r2SCAN meta-GGA predicts that CdZn₂SeTe₂ in C222 has a conventional cell volume (12 atoms) of 309.7 Å³ and a volume per atom of 25.81 Å³.

r2SCAN meta-GGA predicts that Cs₂NaScH₆ in Fm3̄m has a unit cell volume (Z = 4) of 730.4 Å³.

r²SCAN+rVV10 predicts that HgCdAsI in Pmma has a volume of the unit cell of 527.5 Å³ and a number of atoms in the cell of 16.

DFT (PBEsol) predicts that Ga₃NAs₂ in Imm2 has a unit cell volume (Z = 2) of 219.0 Å³ and a volume per atom of 18.25 Å³.

SevenNet-l3i5 (machine-learned potential) gives Mg₃Ru₂ in P4₁32 a unit cell volume of 337.4 Å³ and a number of formula units Z of 4.

PET-OMat-S (machine-learned potential) predicts that SbAlPAs in Cc (remark: doubtful: it relaxed to a cell whose proportions differ from the given one's by over 8%) has a conventional cell volume of 387.5 Å³ and a number of formula units Z of 4.

r2SCAN meta-GGA gives CaTl₂Br₄ in C2/m a cell volume V (14 atoms) of 485.4 Å³.

r2SCAN meta-GGA predicts that La₄Rh₄PbSi₃ in I4mm has a conventional cell volume of 541.6 Å³ and a number of formula units Z of 2.

TPSS predicts that anatase-type SnO2 in I41/amd has a conventional cell volume (Z = 4) of 167.9 Å³.

r2SCAN meta-GGA predicts that Eu(OH)I2 in P21/m has a cell volume of 266.4 Å³ and a number of formula units Z of 2.

optPBE-vdW gives CaOF in C2/m a volume of the conventional unit cell of 162.6 Å³ and a number of formula units Z of 4.

r2SCAN meta-GGA gives CsMg₄N₂As in P4/mmm a conventional cell volume (8 atoms) of 160.3 Å³ and a volume per atom of 20.04 Å³.

r2SCAN meta-GGA gives Sc₉MgZr₂ in P4/mmm a volume of the unit cell of 293.3 Å³, a number of formula units Z of 1 and a volume per atom of 24.44 Å³.

GFN1-xTB (tight binding) gives In₃GaN₄ in R3m a unit cell volume (hexagonal axes) of 386.5 Å³ and a number of formula units Z of 3.

PBE+D3(BJ) predicts that W₂MoTaS₈ in P6̄m2 has a volume of the unit cell (12 atoms) of 212.4 Å³.

PET-OMAD-S+D3(BJ) (machine-learned potential) predicts that RbAuSe in Cmcm has a volume of the unit cell of 343.5 Å³ and a number of atoms in the cell of 12.

r²SCAN+rVV10 gives silver tetrachloropalladate(II) (Ag₂PdCl₄) in Pbca a volume of the conventional unit cell of 626.4 Å³, a number of atoms in the cell of 28 and a volume per atom of 22.37 Å³.

DFT (PBEsol) predicts that delafossite InCuO₂ in R3̄m has a unit cell volume (hexagonal axes) of 163.6 Å³ and a number of formula units Z of 3.

EAM (force field) predicts that WMo in Cmme has a conventional cell volume of 126.2 Å³ and a number of formula units Z of 4.

r2SCAN meta-GGA predicts that D019 ZrNi₃ has a volume of the conventional unit cell of 102.6 Å³ and a number of atoms in the cell of 8.

DFT (PBEsol) gives HgZn4Te5 in R3m a conventional cell volume (hexagonal axes) of 876.4 Å³ and a number of formula units Z of 3.

PET-OMat-S (machine-learned potential) gives Cu₂CoRhAl₇ in C2 a unit cell volume (Z = 2) of 310.8 Å³ and a volume per atom of 14.13 Å³.

r2SCAN meta-GGA gives Fe₂O₅ in C2/m (remark: not the ground state; doubtful) a unit cell volume (14 atoms) of 143.6 Å³.

PET-OMat-S (machine-learned potential) predicts that ferroelectric lithium metaniobate in R3c has a conventional cell volume (hexagonal axes, Z = 6) of 331.7 Å³ and a volume per atom of 11.06 Å³.